First-principles data

DFT-r2SCAN gives AgMg4Pd2Pt (R-3m) a volume of the conventional unit cell (hexagonal axes) of 388.3 Å³ and a number of formula units Z of 3. r2SCAN+rVV10 gives RhIn15Ga16Sb32 (C2) a volume of the unit cell (Z = 2) of 3982 Å³. DFT-HSE06 predicts that As4MgSi2Zn (I-4) has a unit cell volume (16 atoms) of 360.8 Å³. DFT-r2SCAN gives O8SnZr3 (Cmmm) a unit cell volume of 304.8 Å³ and a number of formula units Z of 2. DFT-r2SCAN predicts that Fe8GeTe7 (P4mm) has a unit cell volume of 391.2 Å³ and a number of formula units Z of 1. DFT-PBEsol predicts that AlAs2Ga2P (P3m1) has a conventional cell volume (6 atoms) of 131.2 Å³. DFT-PBEsol gives NiOTe (P4/nmm) a unit cell volume of 105.4 Å³ and a number of formula units Z of 2. r2SCAN+U predicts that Cu2NiO3 (C2/m) has a unit cell volume (Z = 2) of 116.8 Å³. Stillinger-Weber (force field) gives CdHg7Zn2Te10 (P1) a volume of the conventional unit cell of 651.6 Å³ and a number of atoms in the cell of 20. DFT-HSE06 predicts that BiBO3 (P21/c) has a volume of the conventional unit cell of 267.8 Å³ and a number of atoms in the cell of 20. PET-MAD-S 1.6 (machine-learned potential) predicts that 9R-zinc(II) sulfide has a cell volume V (hexagonal axes, 18 atoms) of 352.9 Å³. SCAN+rVV10 predicts that MnOZr3 (Pm-3m) has a unit cell volume (5 atoms) of 87.08 Å³.